First-principles data

- orthorhombic (NH$_4$)$_2$VOF$_4$ in #33: r2SCAN+U+rVV10 shear modulus 18.9 GPa, Young's modulus 48.4 GPa, Poisson ratio 0.28, density 2.36 g/cm³, hydrostatic bulk modulus 36.5 GPa, universal anisotropy index 0.29
- tetragonal Hf$_2$HSe in #129: r2SCAN+rVV10 shear modulus 61 GPa, Young's modulus 147 GPa
- tetragonal MnPtZnGa in #119: r2SCAN meta-GGA shear modulus 53.8 GPa, Young's modulus 144 GPa, Poisson ratio 0.33, density 11.1 g/cm³, hydrostatic bulk modulus 143 GPa, universal anisotropy index 1.6
- trigonal Ir$_2$Cu$_3$ in #164: r2SCAN meta-GGA shear modulus 105 GPa, Young's modulus 272 GPa